- PbSnSSe (Cm), (010) surface, 4.2 Å film: PBEsol surface electron affinity 3.96 eV
- Cr23C6-type Co23B6, dilute P impurity: r2SCAN (remark: it replaces Co; with a chemical potential of 0.0 eV for the replaced atom) heat of solution from its element -0.80 eV
- Y4Mn5ZrO15 (No. 1): r2SCAN+U nearest neighbours (Mn–O) 1.86 Å, nearest neighbours (Zr–O) 2.06 Å, nearest neighbours (Y–O) 2.21 Å
- GdHg3 (No. 194): r2SCAN unscreened plasma energy of free electrons 4.69 eV, least unscreened plasma energy over polarisations 4.56 eV, lowest plasmon 11.40 eV, plasmonic quality −ε1/ε2 at 633 nm 0.63, sunlight absorbed by an opaque piece 31 %, daylight through a 10 nm film 29 %
- SrAl2Sb2O7 (No. 155): r2SCAN net magnetic moment 0.00 μB/atom
- MnAl5 (P21/m), Pb substituting for Al (site 4 of 4), 1 in 30: r2SCAN lattice constant a 3.193 Å, lattice constant b 8.370 Å, lattice constant c 6.972 Å, mean distance from the doped site to its 2 nearest neighbours 2.679 Å, change in volume per atom 2.458 %
- YBi (No. 194): r2SCAN+rVV10 mean Bader basin volume (Y) 17.7 Å³, mean Bader basin volume (Bi) 46.3 Å³
- WMo3Se8 (No. 187), ε_biax = -2% in the (0001) plane: evGW0@r2SCAN calculated band gap 1.40 eV
- PbF2(111) [Fm-3m] on top of CdSe(111)A [F-43m], lattice match 4: r2SCAN+rVV10 with HSE06 band edges valence offset (film less substrate) -2.17 eV, conduction offset (film less substrate) 1.87 eV
- SrPt4In (No. 216): HSE06 (remark: doubtful: it includes the strain energy of another functional's geometry) formation energy -0.72 eV/atom
- CrNi3Zn2 (No. 123): PBEsol density of states within about 0.2 eV of the Fermi level 0.678 states/eV per atom, shear modulus (Hill average) 91.01 GPa, Young's modulus (Hill average) 236.6 GPa, elastic constant C11 347.0 GPa, elastic constant C12 83.19 GPa, elastic constant C13 163.4 GPa
- Co2FeF6 (No. 136): r2SCAN+U (remark: without LO-TO splitting) highest zone-center phonon frequency 512 cm-1
- Cs2K2Mg4SbAs3 (No. 107), ε_biax = +1.5% in the (001) plane: HSE06 lowest optical phonon at the zone centre (negative if imaginary) 49.75 cm⁻¹
- HfTiSe4 (No. 74), (110) surface, film thickness 12.9 Å: HISS surface electron affinity 5.18 eV
- TiOCl (No. 59): r2SCAN+U+rVV10 isotropic shear modulus 28.3 GPa, isotropic Young's modulus 69.6 GPa, isotropic Poisson's ratio 0.227, elastic constant C11 106 GPa, elastic constant C12 34.9 GPa, elastic constant C13 18.7 GPa
- NpOBr (R-3m): r2SCAN+rVV10 mean electron effective mass 1.50 m_e